U2OsC2 (I4/mmm): calculated and measured properties

Lattice constant a. Calculations give 3.412 Å with PBEsol. Measurements give 3.46 Å (filled MoSi2 type).

Lattice constant c. Calculations give 12.35 Å with PBEsol. In the lab it is 12.58 Å (filled MoSi2 type).